Computed values

formula, method, remark, "dissociative adsorption barrier of gas-phase H2O (MLIP, on MLIP-relaxed structures) [eV]"
(110)-oriented half-Heusler LiInGe surface, "PET-MAD, on structures that it relaxed and DFT didn't", "on (110), with the saddle 0.18 eV below the gas", 0.00